Task: estimate the r2SCAN + spin-orbit coupling result for conduction electrons in Bi2MgF12 (space group P-1).
Answer: highest power factor over relaxation time (300 K) 3.8 ×10¹⁰ W/(m K² s), highest power factor over relaxation time (600 K) 9.9 ×10¹⁰ W/(m K² s) and highest power factor over relaxation time (900 K) 15 ×10¹⁰ W/(m K² s)

Task: estimate the r2SCAN + spin-orbit coupling result for p-type conduction in lithium titanium oxyphosphate (LiTiO(PO4)) (space group Pnma).
Answer: highest power factor over relaxation time (300 K) 13 ×10¹⁰ W/(m K² s), highest power factor over relaxation time (600 K) 21 ×10¹⁰ W/(m K² s) and highest power factor over relaxation time (900 K) 23 ×10¹⁰ W/(m K² s)

Q: What does r2SCAN + spin-orbit coupling give for p-type conduction in CdInPS (space group R3m)?
A: The highest power factor over relaxation time (300 K) is 9.0 ×10¹⁰ W/(m K² s), the highest power factor over relaxation time (600 K) is 26 ×10¹⁰ W/(m K² s) and the highest power factor over relaxation time (900 K) is 51 ×10¹⁰ W/(m K² s).

Task: estimate the r2SCAN + spin-orbit coupling result for holes in PbPdO2 (space group Imma) (remark: The undoped crystal's own electrons and holes change the coefficient by 10 μV/K or more up to 10¹⁹ per cm³ at 300 K, up to 10²⁰ at 600 K and up to 10²⁰ at 900 K, and the second set's often at heavier doping and lower temperature too. Those values hang on the overlap, and on giving electrons and holes the same relaxation time. r2SCAN can close a real gap. HSE06 gives these bands a gap of 0.94 eV).
Answer: highest power factor over relaxation time (300 K) 2.2 ×10¹⁰ W/(m K² s), highest power factor over relaxation time (600 K) 8.0 ×10¹⁰ W/(m K² s) and highest power factor over relaxation time (900 K) 19 ×10¹⁰ W/(m K² s)